BEEF-vdW run on tetragonal titanium copper nickel boride Ti2Cu4Ni2B [I4/mmm], on the lattice of Ti2Rh4Ni2B finished: N(E) within ~0.2 eV of E_F = 1.099 states/eV per atom, spin polarisation in the vicinity of the Fermi level = 29.22 %, highest spin moment of any atom = 0.878 μ_B
r2SCAN+rVV10 run on monoclinic cesium lanthanum indium bromide Cs2LaInBr6 [P21/c] finished: electron effective mass for density of states calculations = 36 m₀, effective density of states at the conduction band edge at 300 K = 5.4e+21 cm⁻³, energy offset of the second conduction band from the first = 0.00 eV, hole effective mass m_p* = 1.1 m₀, hole density-of-states effective mass = 1.8 m₀, effective density of states in the valence band at 300 K = 5.9e+19 cm⁻³
r2SCAN+rVV10 with HSE06 band edges run on HoHg(110) (Pm-3m)/Tm2O3(110) (Ia-3) Schottky contact (remark: this method failed a lab check: a barrier's change between two metals on one substrate; 4f levels left out) finished: Schottky barrier to the conduction band = 0.894 eV, Schottky barrier to the valence band = 4.75 eV
PBE0 run on monoclinic HfO2 [P21/c], interstitial fluorine atom complexed with zirconium substituting for hafnium (F_i–Zr_Hf) (remark: Zr_Hf–F_i(+1) can rearrange into a lower defect; the host may rearrange around Zr_Hf–F_i(0); Zr_Hf–F_i can rearrange into a lower defect) finished: transition level ε(+/0) measured from the VBM = 0.88 eV